First-principles data

* cobalt(II) orthosilicate (No. 62): PBEsol conventional cell volume 279.4 Å³, number of atoms in the cell 28
* VAl3O6 (No. 146): PBE conventional cell volume (hexagonal axes, 30 atoms) 276.2 Å³